DFT results

We ran r2SCAN+rVV10 shifted to the HSE06 gap on cubic Ba4TiAs4 [P-43n] and found that its absorption coefficient at 589 nm from direct transitions is 25 per μm and its maximum theoretical PV efficiency for a 0.5-micrometer-thick absorber (direct absorption only) is 29.6 %.

We ran r2SCAN shifted to the HSE06 gap + SOC on cubic Rb2SrPuO6 [Fm-3m] and found that its absorption coefficient at 589 nm from direct transitions is 0.00 per μm and its maximum theoretical PV efficiency for a 0.5-micrometer-thick absorber (direct absorption only) is 14.4 %.

When NaBa4Re3O12 [Im-3m] is calculated with r2SCAN shifted to the HSE06 gap, the absorption coefficient at 589 nm from direct transitions is 110 per μm and the maximum theoretical PV efficiency for a 0.5-micrometer-thick absorber (direct absorption only) is 28.1 %.

When zincblende BePo [F-43m] is calculated with r2SCAN shifted to the HSE06 gap, the absorption coefficient at 589 nm from direct transitions is 0.00 per μm and the maximum theoretical PV efficiency for a 0.5-micrometer-thick absorber (direct absorption only) is 10.6 %.